Calculated properties

* GaPtZn2 [No. 216]: SevenNet-0 (machine-learned potential) unit cell volume (Z = 4) 244.4 Å³, volume per atom 15.27 Å³
* YbTiWO6 [P4mm]: DFT (r2SCAN) unit cell volume 114.2 Å³, number of atoms in the cell 9, volume per atom 12.69 Å³
* ditantalum pentoxide [No. 55]: DFT (PBEsol) unit cell volume 243.8 Å³, number of atoms in the cell 14
* Zr2HfGeO8 [No. 35]: DFT (PBEsol) unit cell volume 283.6 Å³, number of formula units Z 2
* Ti4Zr2NbScAs4 [No. 38]: DFT (r2SCAN) unit cell volume 415.3 Å³, number of formula units Z 2
* niobium diboride [No. 194]: DFT (r2SCAN) unit cell volume 63.06 Å³, number of atoms in the cell 6
* rubidium bisulfide [No. 63]: r2SCAN-L unit cell volume 303.2 Å³, number of atoms in the cell 12
* HgLiNa [No. 187]: DFT (r2SCAN) unit cell volume (Z = 1) 69.58 Å³
* vanadium(IV) oxybromide [No. 44]: r2SCAN+rVV10 unit cell volume 169.2 Å³, number of atoms in the cell 8
* GaCdAg2La4 [No. 166]: PET-OMat-S (machine-learned potential) unit cell volume (hexagonal axes) 683.1 Å³, number of atoms in the cell 24
* Al3Ni2Rh [No. 164]: SevenNet-l3i5 (machine-learned potential) unit cell volume 75.94 Å³, number of atoms in the cell 6, volume per atom 12.66 Å³
* NbNi3 [P21/m]: DFT (r2SCAN) unit cell volume 192.7 Å³, number of atoms in the cell 16, volume per atom 12.04 Å³
* Al3RuTa2 [No. 194]: DFT (PBEsol) unit cell volume 181.3 Å³, number of atoms in the cell 12
* carborundum [No. 12]: DFT (PBEsol) unit cell volume 171.8 Å³, number of atoms in the cell 16
* TlH2PO3Se [Cm]: DFT (r2SCAN) unit cell volume (16 atoms) 252.5 Å³, volume per atom 15.78 Å³
* AgCuGa2O4 [P-6m2]: SevenNet-0+D3(BJ) (machine-learned potential) unit cell volume (Z = 1) 93.25 Å³, volume per atom 11.66 Å³
* Au3CuAg10 [No. 6]: DFT (PBEsol) unit cell volume (14 atoms) 229.0 Å³
* Bi3SbO4F4 [No. 8]: DFT-LDA unit cell volume (Z = 2) 339.1 Å³, volume per atom 14.13 Å³
* La3Sc2In2N7 [I4/mmm]: DFT (PBEsol) unit cell volume (Z = 2) 415.3 Å³
* EuTiO4H [No. 12]: DFT (r2SCAN) unit cell volume (Z = 4) 339.6 Å³
* OsV3Hf2 [No. 194]: DFT (r2SCAN) unit cell volume (Z = 2) 194.2 Å³
* Zn2Be2SeS3 [No. 8]: DFT (r2SCAN) unit cell volume 281.2 Å³, number of atoms in the cell 16, volume per atom 17.57 Å³
* Ba3MoO6 [C2/m]: PET-MAD-S 1.6 (machine-learned potential) unit cell volume 337.2 Å³, number of formula units Z 2, volume per atom 16.86 Å³
* dipotassium monosulfide [No. 225]: PBE+D3 unit cell volume (12 atoms) 394.4 Å³